Computed values

Formula & Symmetry & System & Functional & Result \\
\hline
Al2GeO & I-42d & electron carriers & HSE06+SOC & Seebeck coefficient (1e+18 cm⁻³ doping, 300 K) 11 μV/K; Seebeck coefficient (1e+19 cm⁻³ doping, 300 K) 9 μV/K; Seebeck coefficient (1e+20 cm⁻³ doping, 300 K) -15 μV/K; Seebeck coefficient (1e+21 cm⁻³ doping, 300 K) -15 μV/K \\
Zr2NbGe2 & P4/mbm & - & DFT-r2SCAN & volume per atom 18 Å3/atom \\